YbSn(PO4)2 (C2/c); HSE06; theoretical E_g^dir: 0.77 eV
Ca2AgSbO6 (P21/m); r²SCAN+rVV10; crystallographic density D_x: 5.34 g cm⁻³; energy above the convex hull of competing phases: 51 meV atom⁻¹; cohesive energy of the solid: 4.77 eV/atom
CsRb2Ag2Cl7 (cesium rubidium silver chloride) (I4/mmm); r²SCAN+rVV10; free-carrier plasma frequency: 2.42 eV; √⟨v_F²⟩: 5.87 ×10⁵ m/s; product of resistivity and mean free path: 50.0 ×10⁻¹⁶ Ω m²; minimum plasma frequency: 0.23 eV; maximum plasma frequency: 2.96 eV; ρ_0λ along the best axis: 33.4 ×10⁻¹⁶ Ω m²
SrCo2F6 (strontium cobalt fluoride) (P-31m), (10-11) slab; r²SCAN; valence band maximum below the vacuum level: 5.2 eV
FeV3S6 (iron vanadium sulfide) (R-3); r²SCAN+SOC; Fe orbital moment for magnetization along the c axis: 0.051 Bohr magnetons
ZrW2 intermetallic (Fd-3m); r²SCAN (remark: metallic, and in good metals electrons carry most of the heat); electronic contribution to the thermal conductivity at room temperature (Wiedemann–Franz law): 64 W/(m K); bulk-to-shear modulus ratio: 2.39; longitudinal sound velocity: 5.02 km/s; v_t: 2.60 km/s; v_m: 2.91 km/s; Debye temperature: 328 K; minimum lattice thermal conductivity: 0.81 W/(m K)
Zr4InAl intermetallic (C2/m); r²SCAN; Im ε_inter at ħω = 0.5 eV: 57; Im ε_inter at ħω = 0.75 eV: 42; Im ε_inter at ħω = 1 eV: 40; Im ε_inter at ħω = 1.25 eV: 31; Im ε_inter at ħω = 1.5 eV: 27; Im ε_inter at ħω = 2 eV: 20
La5CoGe2 (lanthanum cobalt germanide) (Pbam); r²SCAN; net spin moment: 0.0 μ_B/atom
Tl3Er2ScTe6 (thallium erbium scandium telluride) (C2/m); r²SCAN+rVV10 shifted to the HSE06 gap (remark: 4f levels left out); theoretical absorption onset relative to the band gap: 1.21 eV; E_onset (direct absorption, α = 10/μm): 2.46 eV; α_direct at λ = 589 nm: 1.2 per μm; photovoltaic efficiency limit of a 0.5 μm film from direct optical transitions: 8.3 %
La21Mn8C12Sb7 (Fm-3m), (100) surface, ending in La5Sb5 over 2 C and, on the other side, ending in 2 C over 4 La; r²SCAN; mean surface excess energy per unit area: 0.87 J/m^2; mean surface stress (f_xx + f_yy)/2 (tension positive): 0.8 N/m
Ta3WMo (C2/m); r²SCAN; CIELAB lightness L*: 79; colour parameter a*: 0.00; b* value: 3; CIELAB chroma: 3
ScGa3N4 (scandium gallium nitride) (Cm), Ga(Sc); r²SCAN with HSE06 band edges (remark: Its formation energy is below zero at every Fermi level, so either the crystal takes up this defect in bulk, or a competing phase that would limit it isn't listed); E(+1/0) - E_VBM: 0.14 eV; E_CBM - E(+1/0): 3.25 eV
Zn2Cr2O7 (zinc chromium oxide) (Cm); r²SCAN+U; energy above the hull (EAH): 78 meV atom⁻¹; crystallographic density D_x: 4.33 g cm⁻³
Ag2B2SeS3 (C2), F on S's site, site 4c at 0.26 0.22 0.35, in the growth that favours it most; r²SCAN with HSE06 band edges; energy of defect formation with the Fermi level at the gap centre: 1.21 eV
NiO2 (nickel oxide) (P63mc); HSE06+D3; theoretical minimum direct band gap: 2.822 eV
Pb3SnTe4 (lead tin telluride) (P4/mmm), electron transport; HSE06+SOC; thermopower at 900 K for a doping level of 1e+18 cm⁻³: -28 uV/K; thermopower at 900 K for a doping level of 1e+19 cm⁻³: -82 uV/K; thermopower at 900 K for a doping level of 1e+20 cm⁻³: -136 uV/K
ScGeNbO6 (P42nm); HSE06; ε_∞: 4.54; refractive index (RI): 2.13; birefringence: 0.107; below-gap reflectance: 0.130; electronic contribution to the polarizability: 12.8 Å³ per formula unit
ScNb3O6 (P6322); r²SCAN with the gap of HSE06, with independent particles; 365 nm k value of the film: 1.16; n (film, λ = 365 nm): 3.58
La2RuGe (lanthanum ruthenium germanide) (P21/m), 99Ru Mössbauer resonance; r²SCAN; Ru Mössbauer isomer shift with respect to ruthenium metal: -0.12 mm/s; Ru quadrupole interaction eQV_zz: -0.80 mm/s; EFG V_zz (Ru): -10.3 ×10²¹ V/m²; EFG asymmetry (Ru): 0.68
BiN2F5 (Immm); PBEsol+D3 (remark: doubtful: it relaxed to a cell whose proportions differ from the given one's by over 8%); CBM effective mass: 1.94 m₀
CuAuSn intermetallic (I4/mmm); PET-OMAD-S (machine-learned potential); lowest optical-branch frequency at the BZ center (negative for an imaginary mode): 34.24 cm^-1
TiPdSb (titanium palladium antimonide) (Pnma); r²SCAN; Ti-site μ_spin magnitude (incl. SOC): 0.88 Bohr magnetons; total spin moment (SOC included): 0.99 μB per formula unit
Y3Pd7Ga4 intermetallic (C2/m); r²SCAN; real part of the dielectric function at 633 nm: -4.1; imaginary relative permittivity (2nk) at 633 nm: 18
ZnGa2GeN4 (I-42m), temperature: 300, grain: 20; r²SCAN; r2SCAN Boltzmann-transport lattice thermal conductivity κ_l along the best-conducting direction at room temperature: 91.99 W/(m K); isotope-pure κ_ph at room temperature, averaged over directions (BTE, r2SCAN): 98.09 W/(m K); four-phonon contribution to the total scattering rate of heat-carrying phonons at room temperature (BTE, r2SCAN): 3.4 %; Λ_50 at room temperature (phonon BTE, r2SCAN): 354.2 nm; a-axis lattice thermal conductivity at room temperature (r2SCAN, phonon BTE): 86.92 W/(m K); BTE-calculated b-direction phonon thermal conductivity κ_ph at room temperature in r2SCAN: 86.92 W/(m K)